RbI3 (Pnma), interstitial hydrogen (H_i)
functional: r2SCAN+rVV10 with HSE06 band edges
E_ZPL (electron capture, initial charge 0): 1.38 eV
d_FC (electron capture, initial charge state 0): 0.71 eV
mean phonon energy ħω for electron capture at q = 0: 66 meV
classical nonradiative multiphonon (NMP) barrier for electron capture in charge state 0: 0.16 eV
PL peak position for radiative electron capture by the 0 charge state: 0.67 eV
FWHM at room temperature of the luminescence from electron capture by a centre of charge 0: 0.55 eV

Ba2SnGeSe5 (Cmc21)
functional: r2SCAN+rVV10
zz component of the Sn electric-field-gradient tensor in its principal axis system: -9.00 ×10²¹ V/m²
Sn-site field-gradient asymmetry parameter: 0.11
zz component of the Ge electric-field-gradient tensor in its principal axis system: -4.81 ×10²¹ V/m²
Ge-site field-gradient asymmetry parameter: 0.96
Ge quadrupolar coupling magnitude: 22.8 MHz
frequency of the uppermost Ge NQR line: 3.50 MHz

NiAgSn2 (P-3m1)
functional: r2SCAN
bare Drude plasma energy: 6.42 eV
minimum unscreened plasma energy over polarizations: 4.70 eV
position of the lowest plasmon resonance: 13.18 eV
localised surface plasmon Q factor (−ε_1/ε_2) for 633 nm light: 0.31
total solar absorptance of an opaque surface: 32 %
visible transmittance T_vis at a film thickness of 10 nm: 24 %

SrPdPt2Ga4 (R-3m)
functional: r2SCAN
abs. cross section per particle volume (small sphere in water, 400–700 nm): 27 μm²/μm³
abs. cross section per particle volume (small sphere in water, 700–1350 nm): 4.3 μm²/μm³